First-principles data

| Compound | Symmetry | System | Theory | Remark | Result |
|---|---|---|---|---|---|
| InTe (indium(II) telluride) | #166 | at 300 K | r2SCAN+rVV10 | - | median vg (heat carriers, lowest-κ direction) 0.77 km s⁻¹; κ-weighted median phonon lifetime for transport along the least conductive direction 64 ps |
| TmNiSb | F-43m | - | r2SCAN meta-GGA | - | strongest IR peak position 182 cm^-1; maximum IR mode intensity 304 km/mol; total intensity of the IR-active modes 347 km/mol; highest LO frequency of the IR-active modes 197 cm^-1 |
| Ta4Co2PdSe12 in bilayer form | - | - | r2SCAN+rVV10 | this method failed a lab check: work of separation | W_sep 0.343 J/m^2 |
| Zr2Pr2O5S2 | #139 | at 7.5 GPa | r2SCAN meta-GGA | doubtful: the cell isn't fully relaxed | volume 17 Å³/atom |
| V2HfSSe5 | #156 | - | HSE06+D3(BJ) | doubtful | computed band gap Eg 0.2 eV |
| AuCu3N | #221 | - | optB88-vdW | - | formation energy per atom 0.1 eV per atom |
| SnTi2Al2GeSiO13 | #143 | - | DD-RSH-CAM with spin-orbit coupling | - | computed band gap Eg 6.6 eV |
| Zn3Rh2Sr4 | #12 | - | r2SCAN meta-GGA | - | ρλ along the worst axis 34.2 ×10⁻¹⁶ Ω m² |
| Al5C3N | #186 | - | r2SCAN meta-GGA | - | avg. Bader charge (Al) 2.40 e; avg. Bader charge (C) -3.17 e; avg. Bader charge (N) -2.48 e |
| HgAgSbSe2 | #11 | hole transport | r2SCAN + spin-orbit coupling | The undoped crystal's own electrons and holes change the coefficient by 10 μV/K or more up to 10¹⁸ per cm³ at 300 K, up to 10¹⁹ at 600 K and up to 10²⁰ at 900 K, and the second set's often at heavier doping and lower temperature too. Those values, of which some even have their sign reversed, hang on the gap, and on giving electrons and holes the same relaxation time. r2SCAN usually makes a gap too narrow. HSE06 gives these bands a gap of 0.33 eV | Seebeck coefficient at 300 K and a carrier concentration of 1e+18 cm⁻³ 337 μV K⁻¹; Seebeck coefficient at 300 K and a carrier concentration of 1e+19 cm⁻³ 195 μV K⁻¹; Seebeck coefficient at 300 K and a carrier concentration of 1e+20 cm⁻³ 103 μV K⁻¹; Seebeck coefficient at 300 K and a carrier concentration of 1e+21 cm⁻³ 51 μV K⁻¹ |
| ordered Mg0.5Hg0.5SnP2 | #82 | (114) surface plane | r2SCAN+rVV10 | - | surface energy 0.9 J/m^2 |
| CuAg2NTe4 | #113 | - | DFT (PBEsol) | - | near-Fermi-level density of states (DOS, window half-width ≈ 0.4 eV) 0.512 states/eV per atom; energy relative to the ordered I-4 structure 4.906 meV atom⁻¹ |